* CHA-AlAsO4 with a Brønsted acid site formed by Mg substitution: r2SCAN-D4 geometry with tabulated atomic radii largest sphere that passes 2.5 Å